UK$_{2}$S$_{3}$ (#12) | r²SCAN+rVV10 | bulk over shear modulus 1.72 | longitudinal sound speed 4.09 km/s | transverse sound speed 2.34 km/s | mean sound speed 2.60 km/s | Debye temperature 257 K | minimum lattice thermal conductivity 0.54 W/(m K)